Li2CeCuCl8 (P-1, No. 2)
functional: r2SCAN+rVV10 shifted to the HSE06 gap
long-wavelength index of refraction: 1.97
optical dielectric constant: 3.86
index of refraction at 589 nm: 2.12
zero-frequency electronic birefringence Δn(0): 0.192
birefringence at 589 nm: 0.273
optical absorption edge at 1 μm⁻¹ (direct transitions only): 2.55 eV

KTl3Mo2O8 (P-3m1, No. 164)
functional: r2SCAN shifted to the HSE06 gap
long-wavelength index of refraction: 2.02
optical dielectric constant: 4.09
index of refraction at 589 nm: 2.08
zero-frequency electronic birefringence Δn(0): 0.024
birefringence at 589 nm: 0.023
reciprocal dispersive power: 24

La5B4N9 (Pbcm, No. 57)
functional: r2SCAN shifted to the HSE06 gap
long-wavelength index of refraction: 2.50
optical dielectric constant: 6.23
index of refraction at 589 nm: 2.65
zero-frequency electronic birefringence Δn(0): 0.045
birefringence at 589 nm: 0.082
optical absorption edge at 1 μm⁻¹ (direct transitions only): 2.67 eV

BaB4O6F2 (P21/c)
functional: r2SCAN shifted to the HSE06 gap
long-wavelength index of refraction: 1.57
optical dielectric constant: 2.48
index of refraction at 589 nm: 1.58
zero-frequency electronic birefringence Δn(0): 0.073
birefringence at 589 nm: 0.075
reciprocal dispersive power: 90

C2H6Cd (P21/c, No. 14)
functional: r2SCAN+rVV10 shifted to the HSE06 gap
long-wavelength index of refraction: 1.80
optical dielectric constant: 3.22
index of refraction at 589 nm: 1.84
zero-frequency electronic birefringence Δn(0): 0.142
birefringence at 589 nm: 0.168
reciprocal dispersive power: 24

K2PbZrTe4 (P2/m)
functional: r2SCAN+rVV10 shifted to the HSE06 gap
long-wavelength index of refraction: 3.12
optical dielectric constant: 9.74
index of refraction at 589 nm: 2.99
zero-frequency electronic birefringence Δn(0): 0.705
birefringence at 589 nm: 0.631
optical absorption edge at 1 μm⁻¹ (direct transitions only): 1.15 eV

Zr2NiRuBi2 (I-42d, No. 122)
functional: r2SCAN shifted to the HSE06 gap
long-wavelength index of refraction: 4.33
optical dielectric constant: 18.7
index of refraction at 589 nm: 5.83
zero-frequency electronic birefringence Δn(0): 0.026
birefringence at 589 nm: 0.426
optical absorption edge at 1 μm⁻¹ (direct transitions only): 1.39 eV

La2N2Te (C2/c, No. 15)
functional: r2SCAN shifted to the HSE06 gap
long-wavelength index of refraction: 2.97
optical dielectric constant: 8.79
index of refraction at 589 nm: 3.40
zero-frequency electronic birefringence Δn(0): 0.127
birefringence at 589 nm: 0.318
optical absorption edge at 1 μm⁻¹ (direct transitions only): 1.59 eV

Sr2ZnUS5 (Cmc21, No. 36)
functional: r2SCAN shifted to the HSE06 gap
long-wavelength index of refraction: 2.32
optical dielectric constant: 5.36
index of refraction at 589 nm: 2.59
zero-frequency electronic birefringence Δn(0): 0.192
optical absorption edge at 1 μm⁻¹ (direct transitions only): 2.12 eV

TlNbF6 (Fm-3m, No. 225)
functional: r2SCAN shifted to the HSE06 gap
long-wavelength index of refraction: 1.46
optical dielectric constant: 2.12
index of refraction at 589 nm: 1.47
reciprocal dispersive power: 39
optical absorption edge at 1 μm⁻¹ (direct transitions only): 7.57 eV
theoretical onset energy in excess of the band gap Eg: 2.18 eV

KCe(CO3)(PO4) (P21, No. 4)
functional: r2SCAN shifted to the HSE06 gap
long-wavelength index of refraction: 1.81
optical dielectric constant: 3.29
index of refraction at 589 nm: 1.91
zero-frequency electronic birefringence Δn(0): 0.206
birefringence at 589 nm: 0.273
reciprocal dispersive power: 9.3

Li3CrV4O8 (C2/m, No. 12)
functional: r2SCAN+U shifted to the HSE06 gap
long-wavelength index of refraction: 3.11
optical dielectric constant: 9.68
zero-frequency electronic birefringence Δn(0): 1.739
birefringence at 589 nm: 2.036
optical absorption edge at 1 μm⁻¹ (direct transitions only): 0.96 eV
theoretical onset energy in excess of the band gap Eg: 0.14 eV